Within hybrid DFT (HSE06), Bi2MgTe4 (R-3m) is found to have an ion-clamped dielectric constant of 14.1, a n of 3.75, a birefringence Δn of 0.650, a reflectance in the transparent region below the gap of 0.335 and an α_el of 44.8 Å³ per formula unit.
Within hybrid DFT (HSE06), YCuZnP2 (P3m1) is found to have an ion-clamped dielectric constant of 13.3, a n of 3.65, a birefringence Δn of 0.166, a reflectance in the transparent region below the gap of 0.324 and an α_el of 17.0 Å³ per formula unit.
In the lab, La2CuO4 (Cmce) shows an electronic permittivity of 5. Within hybrid DFT (HSE06), orthorhombic La2CuO4 is found to have an ion-clamped dielectric constant of 4.76, a n of 2.18, a birefringence Δn of 0.048, a reflectance in the transparent region below the gap of 0.138 and an α_el of 12.7 Å³ per formula unit.
Within hybrid DFT (HSE06), Ca2Mg(BO3)2 (C2/m) is found to have an ion-clamped dielectric constant of 2.94, a n of 1.72, a birefringence Δn of 0.081, a reflectance in the transparent region below the gap of 0.069 and an α_el of 10.7 Å³ per formula unit.
olivine-type Mg2SiS4 (Pnma) was studied in DFT (r2SCAN), where its ion-clamped dielectric constant equals 4.61, its ionic dielectric constant equals 4.42, its n equals 2.15, its birefringence Δn equals 0.095, its reflectance in the transparent region below the gap equals 0.133 and its α_el equals 18.3 Å³ per formula unit.
Within r2SCAN and HSE06, CsCrP2S7 (C2) is found to have an ion-clamped dielectric constant of 4.39, an ionic dielectric constant of 3.60, a n of 2.10, a birefringence Δn of 0.463, a reflectance in the transparent region below the gap of 0.125 and an α_el of 36.4 Å³ per formula unit.
Within DFT (r2SCAN), CsHg2I5 (P21/m) is found to have an ion-clamped dielectric constant of 4.66.
Measurements on CaHPO4·2H2O (Cc) find a refractive index of 1.557 (brushite, at 589 nm) and a size of the birefringence of 0.012 (brushite). CaHPO4·2H2O (Cc) was studied in hybrid DFT (HSE06), where its ion-clamped dielectric constant equals 2.41, its n equals 1.55, its birefringence Δn equals 0.013, its reflectance in the transparent region below the gap equals 0.047 and its α_el equals 9.07 Å³ per formula unit.
Within DFT (r2SCAN), Nd2CuSbSe5 (Pnma) is found to have an ion-clamped dielectric constant of 14.00.
Within PBEsol+U, BaLa2CrO5 (Immm) (remark: has imaginary modes) is found to have an ion-clamped dielectric constant of 5.38, a n of 2.32, a birefringence Δn of 0.074, a reflectance in the transparent region below the gap of 0.158, an α_el of 19.8 Å³ per formula unit and a highest polar LO phonon frequency of 754 cm^-1.
Cu2MgIn2S5 (Cm) was studied in DFT (r2SCAN), where its ion-clamped dielectric constant equals 7.35, its ionic dielectric constant equals 2.86, its n equals 2.71, its birefringence Δn equals 0.059, its reflectance in the transparent region below the gap equals 0.212 and its α_el equals 34.9 Å³ per formula unit.
A-type Pr2O3 was studied in hybrid DFT (HSE06), where its ion-clamped dielectric constant equals 4.17, its n equals 2.04, its birefringence Δn equals 0.034, its reflectance in the transparent region below the gap equals 0.117 and its α_el equals 9.80 Å³ per formula unit.
Within hybrid DFT (HSE06), BaCo(SO4)2 (P-1) is found to have an ion-clamped dielectric constant of 2.61, a n of 1.62, a birefringence Δn of 0.035, a reflectance in the transparent region below the gap of 0.055 and an α_el of 14.0 Å³ per formula unit.
Within DFT (r2SCAN), MgAgAs-type ErPdSb is found to have an ion-clamped dielectric constant of 15.8, an ionic dielectric constant of 2.40, a n of 3.98, a birefringence Δn of 0.000, a reflectance in the transparent region below the gap of 0.358 and an α_el of 13.7 Å³ per formula unit.
Within hybrid DFT (HSE06), Sr2Fe(BO3)2 (C2/m) is found to have an ion-clamped dielectric constant of 3.13, a n of 1.77, a birefringence Δn of 0.089, a reflectance in the transparent region below the gap of 0.077 and an α_el of 12.7 Å³ per formula unit.
Within DFT (r2SCAN), Lu2Ti2O7 (C2/m) is found to have an ion-clamped dielectric constant of 4.00, an ionic dielectric constant of 9.55, a n of 2.00, a birefringence Δn of 0.077, a reflectance in the transparent region below the gap of 0.111 and an α_el of 18.6 Å³ per formula unit.